DFT results

At the r2SCAN meta-GGA level, cubic B12 Zr1 (space group Fm-3m) shows an ε″ (interband, 0.5 eV) of 13, an ε″ (interband, 0.75 eV) of 8.0, an ε″ (interband, 1 eV) of 7.4, an ε″ (interband, 1.25 eV) of 9.2, an ε″ (interband, 1.5 eV) of 4.5 and an ε″ (interband, 2 eV) of 2.8.
At the r2SCAN meta-GGA level, Sc2RhSi (space group Amm2) shows an ε″ (interband, 3 eV) of 14 and an ε″ (interband, 5 eV) of 8.4.
According to r2SCAN meta-GGA, Ca2Zn3Ga (space group Fmmm) has an ε″ (interband, 3 eV) of 4.6 and an ε″ (interband, 5 eV) of 5.1.
At the r²SCAN+rVV10 level, tetragonal Ca2 Sb4 Sn1 (space group P-4m2) shows an ε″ (interband, 3 eV) of 20 and an ε″ (interband, 5 eV) of 7.4.
According to r2SCAN meta-GGA, NbVW2 (space group Immm) has an ε″ (interband, 0.5 eV) of 71, an ε″ (interband, 0.75 eV) of 35, an ε″ (interband, 1 eV) of 27, an ε″ (interband, 1.25 eV) of 27, an ε″ (interband, 1.5 eV) of 28 and an ε″ (interband, 2 eV) of 24.
At the r2SCAN meta-GGA level, orthorhombic Pt3 Rh3 Ti2 (space group Pmmm) shows an ε″ (interband, 3 eV) of 29 and an ε″ (interband, 5 eV) of 6.6.
At the r2SCAN meta-GGA level, MoNi5Cu2 (space group I4/mmm) shows an ε″ (interband, 0.5 eV) of 60, an ε″ (interband, 0.75 eV) of 61, an ε″ (interband, 1 eV) of 77, an ε″ (interband, 1.25 eV) of 57, an ε″ (interband, 1.5 eV) of 52 and an ε″ (interband, 2 eV) of 36.
According to r2SCAN meta-GGA, orthorhombic Cu1 Pd1 Y1 (space group Cmcm) has an ε″ (interband, 0.5 eV) of 85, an ε″ (interband, 0.75 eV) of 49, an ε″ (interband, 1 eV) of 32, an ε″ (interband, 1.25 eV) of 22, an ε″ (interband, 1.5 eV) of 17 and an ε″ (interband, 2 eV) of 12.
At the r2SCAN meta-GGA level, monoclinic Cu1 Zn1 (space group C2/m) shows an ε″ (interband, 3 eV) of 11 and an ε″ (interband, 5 eV) of 5.5.
At the r2SCAN meta-GGA level, orthorhombic Ba1 F1 P1 (space group Cmcm) shows an ε″ (interband, 3 eV) of 1.6 and an ε″ (interband, 5 eV) of 4.6.
At the r2SCAN meta-GGA level, monoclinic B1 Mg1 Pd3 (space group C2) shows an ε″ (interband, 0.5 eV) of 80, an ε″ (interband, 0.75 eV) of 47, an ε″ (interband, 1 eV) of 31, an ε″ (interband, 1.25 eV) of 29, an ε″ (interband, 1.5 eV) of 25 and an ε″ (interband, 2 eV) of 18.
According to r2SCAN meta-GGA, hexagonal Al1 B8 Hf3 (space group P6/mmm) has an ε″ (interband, 3 eV) of 14 and an ε″ (interband, 5 eV) of 9.7.
According to r2SCAN meta-GGA, SrPd6Al4 (space group P-6m2) has an ε″ (interband, 3 eV) of 10 and an ε″ (interband, 5 eV) of 5.1.
According to r²SCAN+rVV10, hexagonal Sb5 Y3 Zr1 (space group P63/mcm) has an ε″ (interband, 3 eV) of 17 and an ε″ (interband, 5 eV) of 9.6.
At the r2SCAN meta-GGA level, hexagonal B6 Hf2 W1 (space group P6/mmm) shows an ε″ (interband, 0.5 eV) of 62, an ε″ (interband, 0.75 eV) of 38, an ε″ (interband, 1 eV) of 27, an ε″ (interband, 1.25 eV) of 25, an ε″ (interband, 1.5 eV) of 19 and an ε″ (interband, 2 eV) of 12.
At the r2SCAN meta-GGA level, orthorhombic Al3 Nb12 Sb1 (space group Pmmm) shows an ε″ (interband, 3 eV) of 22 and an ε″ (interband, 5 eV) of 11.